Simulation summary

an index that was given by hand gives AlTa₄Se₈ (space group F4̄3m) (gap: HSE06) (remark: with an index that was given by hand) a reticle-induced offset in best focus between two pitches of 14.4 nm, a thickness needed to block 193 nm light to OD 3 of 38 nm, a dense-line contrast of the mask of 90.8 %, a film refractive index at 193 nm of 0.88 and an extinction coefficient κ of the film at a wavelength of 193 nm of 2.90. DFT (r2SCAN) gives TlGaSiO4 (space group P31c) a closest Si–O contact distance of 1.62 Å, a closest Ga–O contact distance of 1.82 Å and a closest Tl–O contact distance of 2.95 Å. r2SCAN+D3(BJ) gives Sr₂ZrPdO₆ (space group Fm3̄m) (remark: doubtful) a hole conductivity effective mass (directional harmonic mean) of 2.068 m_0. hybrid DFT (HSE06) predicts that an Oᵢ center in a-O₆₀In₄₀ (remark: this method failed its lab check; a learned potential made the glass; often metastable) has a σ of ε(0/-1) − E_VBM over sites of 0.29 eV.